{"compound": "MnPd5", "space_group": "Cmmm", "method": "PET-OMat-S (machine-learned potential)", "cell volume [Å³]": 181.8, "number of formula units Z": 2}
{"compound": "Zr4Li", "space_group": "C2/m", "method": "PET-OMAD-S (machine-learned potential)", "cell volume [Å³]": 205.6, "number of atoms in the cell": 10}
{"compound": "Zr2PbBaO6", "space_group": "Pmm2", "method": "MACE-MPA-0 (machine-learned potential)", "cell volume (Z = 1) [Å³]": 153.4}
{"compound": "Ca3SrSb4N4", "space_group": "Cm", "method": "HSE06 hybrid DFT", "cell volume [Å³]": 516.5, "number of formula units Z": 2}
{"compound": "MoO3", "space_group": "P6/mmm", "method": "r2SCAN meta-GGA", "cell volume (Z = 3) [Å³]": 178.5}
{"compound": "La3SbAs2", "space_group": "Immm", "method": "HISS", "cell volume (12 atoms) [Å³]": 376.7, "volume per atom [Å³]": 31.39}
{"compound": "Ti2ZrTaGe4Si4", "space_group": "C222", "method": "optB88-vdW", "cell volume (Z = 2) [Å³]": 391.0, "volume per atom [Å³]": 16.29}
{"compound": "VNbBaO6", "space_group": "P3", "method": "r2SCAN meta-GGA", "cell volume [Å³]": 133.4, "number of atoms in the cell": 9, "volume per atom [Å³]": 14.82}
{"compound": "CsCl-type CsI", "method": "PET-OMAD-S (machine-learned potential)", "cell volume (2 atoms) [Å³]": 91.24}
{"compound": "ordered In0.875Al0.125Sb", "space_group": "Amm2", "method": "r2SCAN meta-GGA", "cell volume (32 atoms) [Å³]": 1101, "volume per atom [Å³]": 34.39}
{"compound": "L12 Pd3Ti", "method": "r2SCAN meta-GGA", "cell volume [Å³]": 58.99, "number of formula units Z": 1}
{"compound": "Cu4KAsS4", "space_group": "P2_1", "method": "DFT (PBEsol)", "cell volume (Z = 2) [Å³]": 373.4, "volume per atom [Å³]": 18.67}
{"compound": "Sc3In", "space_group": "Fm-3m", "method": "DFT (PBE)", "cell volume (Z = 4) [Å³]": 372.5}
{"compound": "ordered In0.25Al0.625Ga0.125Te0.5S0.5", "space_group": "Cm", "method": "PET-OMAD-S+D3(BJ) (machine-learned potential)", "cell volume (32 atoms) [Å³]": 794.5, "volume per atom [Å³]": 24.83}
{"compound": "WCs2Cl6", "space_group": "I4/mmm", "method": "r2SCAN+rVV10", "cell volume (18 atoms) [Å³]": 527.9}
{"compound": "TiCr2NbO8", "space_group": "C222", "method": "MACE-MPA-0 (machine-learned potential)", "cell volume [Å³]": 288.1, "number of atoms in the cell": 24}